Simulation summary

Cu4Al (space group I4/m); r2SCAN meta-GGA; formation energy relative to the convex hull: 6 meV per atom; E_coh: 3.99 eV/atom; N(EF): 0.28 per eV per atom; unrenormalized Sommerfeld coefficient γ0: 3.30 mJ/(mol K²); density: 7.83 g/cm^3
rock salt neodymium monotelluride (NdTe); r2SCAN+rVV10; heat capacity at constant volume (50 K): 27.2 J/(mol K); heat capacity at constant volume (100 K): 41.4 J/(mol K); heat capacity at constant volume (200 K): 47.4 J/(mol K); heat capacity at constant volume (298 K): 48.8 J/(mol K); heat capacity at constant volume (600 K): 49.6 J/(mol K); heat capacity at constant volume (1000 K): 49.8 J/(mol K); vs measured: heat capacity = 11.995 cal/(mol K) (298 K)
cubic perovskite YRh3B; r2SCAN meta-GGA; vibrational entropy S_vib at T = 50 K: 11.5 J/(mol K); vibrational entropy S_vib at T = 100 K: 46.0 J/(mol K); vibrational entropy S_vib at T = 200 K: 104.5 J/(mol K); vibrational entropy S_vib at T = 298 K: 146.0 J/(mol K); vibrational entropy S_vib at T = 600 K: 227.0 J/(mol K); vibrational entropy S_vib at T = 1000 K: 289.0 J/(mol K)
EuIrSiN (space group P4/nmm); r2SCAN meta-GGA; formation energy relative to the convex hull: 0.0 meV per atom; E_coh: 5.94 eV/atom; N(EF): 0.64 per eV per atom; unrenormalized Sommerfeld coefficient γ0: 6.04 mJ/(mol K²); density: 9.91 g/cm^3; formation energy per atom including spin-orbit coupling: -1.248 eV/atom
Ca2AuGe2 (space group C2/m); r2SCAN meta-GGA; formation energy relative to the convex hull: 11 meV per atom; E_coh: 3.84 eV/atom; N(EF): 0.29 per eV per atom; unrenormalized Sommerfeld coefficient γ0: 3.45 mJ/(mol K²); density: 6.20 g/cm^3; formation energy per atom including spin-orbit coupling: -0.776 eV/atom
La32CTe23 (space group I-4), element: C; a learned potential, harmonic, at constant volume, without any electrons' part, on a structure that the potential relaxed and DFT didn't; constant-volume heat capacity CV at 298 K (MLIP, harmonic approximation): 1361 J/(mol K)
amorphous (SnO2)0.377(In2O3)0.182(ZrO2)0.325(Ga2O3)0.117; r2SCAN+rVV10 (remark: a learned potential made the glass); lattice vibrational entropy at room temperature: 2.42 k_B per atom; zero-point energy: 66.7 meV per atom
CuAsSe4 (space group I41md); PBEsol+DMFT; Sommerfeld coefficient: 2.874 mJ/(mol K²)
niobium tin carbide (Nb2SnC) (space group C2/m); r2SCAN meta-GGA; formation energy relative to the convex hull: 53 meV per atom; E_coh: 6.37 eV/atom; N(EF): 0.48 per eV per atom; unrenormalized Sommerfeld coefficient γ0: 4.56 mJ/(mol K²); density: 8.15 g/cm^3; formation energy per atom including spin-orbit coupling: -0.433 eV/atom; vs measured: Nb2SnC (MAX phase, P63/mmc): Sommerfeld coefficient = 3.148 mJ/(mol K²) (low-temperature heat capacity); Nb2SnC (P63/mmc): density = 8.4 g/cm³ (theoretical density from lattice parameters)
SrNi2As2 (space group I4/mmm); r2SCAN meta-GGA; heat capacity at constant volume (50 K): 45.5 J/(mol K); heat capacity at constant volume (100 K): 86.0 J/(mol K); heat capacity at constant volume (200 K): 112.0 J/(mol K); heat capacity at constant volume (298 K): 119.0 J/(mol K); heat capacity at constant volume (600 K): 123.0 J/(mol K); heat capacity at constant volume (1000 K): 124.0 J/(mol K)
La5Ni (space group Cmcm); r2SCAN meta-GGA; formation energy relative to the convex hull: 69 meV per atom; E_coh: 4.09 eV/atom; N(EF): 0.93 per eV per atom; unrenormalized Sommerfeld coefficient γ0: 13.14 mJ/(mol K²); density: 6.37 g/cm^3
CoNi2P (space group Pnma); r2SCAN meta-GGA; formation energy relative to the convex hull: 88 meV per atom; E_coh: 4.68 eV/atom; N(EF): 0.38 per eV per atom; unrenormalized Sommerfeld coefficient γ0: 3.56 mJ/(mol K²); density: 7.84 g/cm^3
SrPd7Sn2P2 (space group C2/m); r2SCAN meta-GGA; formation energy relative to the convex hull: 111 meV per atom; E_coh: 4.24 eV/atom; N(EF): 0.39 per eV per atom; unrenormalized Sommerfeld coefficient γ0: 11.2 mJ/(mol K²); density: 8.28 g/cm^3; formation energy per atom including spin-orbit coupling: -0.582 eV/atom
hafnium indium carbide MAX phase; PBEsol + spin-orbit coupling; electron-phonon coupling parameter λep: 0.16; relative contribution of the three lowest phonon branches to λ: 15 %; superconducting transition temperature: 0.00 K; superconducting Tc from anisotropic theory: 0.00 K; phonon-enhanced Sommerfeld coefficient: 2.7 mJ/(K² mol of formula units); total density of states at EF (spin up + spin down): 0.25 per eV per atom; vs measured: Sommerfeld coefficient = 3.4 mJ/(mol K²) (211 MAX phase, low-temperature heat capacity)
LuScTi4Co6 (space group I4/mmm); PBEsol+DMFT; Sommerfeld coefficient: 52.92 mJ/(mol K²)
AgAl (space group Pmmn); r2SCAN meta-GGA; formation energy relative to the convex hull: 0.0 meV per atom; E_coh: 3.27 eV/atom; N(EF): 0.22 per eV per atom; unrenormalized Sommerfeld coefficient γ0: 1.02 mJ/(mol K²); density: 6.86 g/cm^3
ZrPdAl5 (space group P4/mmm); r2SCAN meta-GGA; formation energy relative to the convex hull: 39 meV per atom; E_coh: 4.51 eV/atom; N(EF): 0.36 per eV per atom; unrenormalized Sommerfeld coefficient γ0: 6.02 mJ/(mol K²); density: 4.61 g/cm^3
crystalline AuSn4; r2SCAN meta-GGA; relative volume change upon formation from the pure elements: -0.19 %; formation enthalpy: -34.60 kJ/mol; signed distance to the convex hull of competing phases (negative if stable): 15.00 kJ/mol
Ti6NiAs2 (space group P-62m); PBEsol+DMFT; Sommerfeld coefficient: 24.237 mJ/(mol K²)
InSbTe3 (space group P21/m); r2SCAN+rVV10; vibrational entropy S_vib at T = 50 K: 49.0 J/(mol K); vibrational entropy S_vib at T = 100 K: 112.5 J/(mol K); vibrational entropy S_vib at T = 200 K: 192.0 J/(mol K); vibrational entropy S_vib at T = 298 K: 240.0 J/(mol K); vibrational entropy S_vib at T = 600 K: 326.5 J/(mol K); vibrational entropy S_vib at T = 1000 K: 390.0 J/(mol K)
Ti4FeAl2O (space group P-3m1); r2SCAN meta-GGA; formation energy relative to the convex hull: 182 meV per atom; E_coh: 5.02 eV/atom; N(EF): 0.73 per eV per atom; unrenormalized Sommerfeld coefficient γ0: 13.76 mJ/(mol K²); density: 4.67 g/cm^3
ZrTiNbGa (space group Cmm2); PBEsol+DMFT; Sommerfeld coefficient: 11.392 mJ/(mol K²)
La2InGa2 (space group P4/mbm); r2SCAN meta-GGA; formation energy relative to the convex hull: 42 meV per atom; E_coh: 3.90 eV/atom; N(EF): 0.70 per eV per atom; unrenormalized Sommerfeld coefficient γ0: 8.25 mJ/(mol K²); density: 6.66 g/cm^3
ScAgIn2 (space group P4/mmm); r2SCAN, harmonic; upper-to-lower edge frequency ratio of the lowest phonon band gap (r2SCAN, 1 if no gap): 1.23; zero-point energy (ZPE) calculated with r2SCAN: 21.5 meV per atom; vibrational entropy S_vib at 298 K (r2SCAN): 170.0 J/(mol K)